DFT results

We ran HSE06 + spin-orbit coupling on BiGaNi2Zr2 (I-42d) and found that its intrinsic conductivity per unit relaxation time (σ/τ) at room temperature is 2.6e-05 ×10¹⁸ per Ω m s, its intrinsic conductivity per unit relaxation time (σ/τ) at T = 600 K is 0.031 ×10¹⁸ per Ω m s and its intrinsic conductivity per unit relaxation time (σ/τ) at T = 900 K is 0.43 ×10¹⁸ per Ω m s.
When Cu3AsS4 (Pmn2_1) is calculated with r²SCAN + spin-orbit coupling (remark: The undoped crystal's own electrons and holes change the coefficient by 10 μV/K or more up to 10¹⁸ per cm³ at 300 K, up to 10²⁰ at 600 K and up to 10²⁰ at 900 K, and the second set's often at heavier doping and lower temperature too. Those values, of which some even have their sign reversed, hang on the gap, and on giving electrons and holes the same relaxation time. r2SCAN usually makes a gap too narrow. HSE06 gives these bands a gap of 0.94 eV), the σa/τ (undoped, 300 K) is 0.063 ×10¹⁸ per Ω m s, the σa/τ (undoped, 600 K) is 0.94 ×10¹⁸ per Ω m s, the σa/τ (undoped, 900 K) is 3.6 ×10¹⁸ per Ω m s, the conductivity-to-relaxation-time ratio (undoped, b direction, 300 K) is 0.051 ×10¹⁸ per Ω m s, the conductivity-to-relaxation-time ratio (undoped, b direction, 600 K) is 0.55 ×10¹⁸ per Ω m s and the conductivity-to-relaxation-time ratio (undoped, b direction, 900 K) is 1.7 ×10¹⁸ per Ω m s.
We ran r²SCAN + spin-orbit coupling on Cu2CaO4 (Pmna) (remark: The undoped crystal's own electrons and holes change the coefficient by 10 μV/K or more up to 10¹⁹ per cm³ at 900 K, and the second set's often at heavier doping and lower temperature too. Those values, of which some even have their sign reversed, hang on the gap, and on giving electrons and holes the same relaxation time. r2SCAN usually makes a gap too narrow) and found that its intrinsic conductivity per unit relaxation time (σ/τ) at T = 600 K is 0.00029 ×10¹⁸ per Ω m s and its intrinsic conductivity per unit relaxation time (σ/τ) at T = 900 K is 0.020 ×10¹⁸ per Ω m s.
We ran HSE06 + spin-orbit coupling on Ga2InSb3 (Cc) and found that its intrinsic conductivity per unit relaxation time (σ/τ) at room temperature is 0.00032 ×10¹⁸ per Ω m s, its intrinsic conductivity per unit relaxation time (σ/τ) at T = 600 K is 0.043 ×10¹⁸ per Ω m s and its intrinsic conductivity per unit relaxation time (σ/τ) at T = 900 K is 0.27 ×10¹⁸ per Ω m s.